DFT (LDA) predicts that the Rh_Au defect in gold (Fm-3m, #225) (site fraction 1/27) (remark: doubtful) has a density of states within about 0.4 eV of the Fermi level of 0.316 states/eV per atom.

DFT-r2SCAN gives Na2CuAlF7 (Imma) a distance to the next valence band of its spin of 0.07 eV.

DFT-r2SCAN predicts that KPH2S2 (C2/c, #15) has an electron density of states mass of 1.5 m_e, an effective density of conduction states at 300 K of 4.8e+19 per cm³, a distance to the next conduction band of 0.00 eV, a hole mass of 3.0 m_e, a hole density of states mass of 7.3 m_e and an effective density of valence states at 300 K of 5e+20 per cm³.

r2SCAN with spin–orbit coupling gives CoRh4Zn2Sn (P4/mmm, #123) an orbital moments (spins along c, Co) of 0.086 μB and an orbital moments (spins along a, Co) of 0.094 μB.

r2SCAN+rVV10 predicts that AlIrCl6 (C2, #5) has a cohesive energy with spin-orbit coupling of 3.61 eV/atom.

DFT-r2SCAN gives Sr2Pd3AgIn4 (P-4m2, #115) an interband ε2 (0.5 eV) of 66, an interband ε2 (0.75 eV) of 49, an interband ε2 (1 eV) of 35, an interband ε2 (1.25 eV) of 27, an interband ε2 (1.5 eV) of 17 and an interband ε2 (2 eV) of 11.

DFT-r2SCAN gives lacroixite (NaAl(PO4)F) (temperature: 600 K) a lattice thermal conductivity within one 100 nm grain (a) of 2.8 W/(m K), a lattice thermal conductivity within one 100 nm grain (b) of 3.2 W/(m K) and a lattice thermal conductivity within one 100 nm grain (c) of 2.8 W/(m K).

r2SCAN+U predicts that Fe3Al5O12 (C2/m, #12) has an electron density of states mass of 14 m_e, an effective density of conduction states at 300 K of 1.3e+21 per cm³, a distance to the next conduction band of its spin of 0.00 eV, a hole mass of 21 m_e, a hole density of states mass of 13 m_e and an effective density of valence states at 300 K of 1.2e+21 per cm³.